According to LDA, CsCl-type TiRu has a cell volume V (2 atoms) of 27.56 Å³.